Calculated properties

r2SCAN+U predicts that titanium vanadium fluoride (TiVF₆) [R3̄, no. 148] (at 300 K) has a 50% quantile of the κL-weighted phonon frequency distribution of 90 cm^-1 and a 90% quantile of the κL-weighted phonon frequency distribution of 328 cm^-1.

r2SCAN+rVV10 gives 1T-Gd₂CCl₂ (at 300 K) a 50% quantile of the κL-weighted phonon frequency distribution of 50 cm^-1 and a 90% quantile of the κL-weighted phonon frequency distribution of 159 cm^-1.

r2SCAN meta-GGA gives 2-MnP₄ (at 600 K) a 50% quantile of the κL-weighted phonon frequency distribution of 152 cm^-1 and a 90% quantile of the κL-weighted phonon frequency distribution of 280 cm^-1.

r2SCAN meta-GGA gives fcc Ir [Fm3̄m, no. 225] (at 600 K) a 50% quantile of the κL-weighted phonon frequency distribution of 118 cm^-1 and a 90% quantile of the κL-weighted phonon frequency distribution of 151 cm^-1.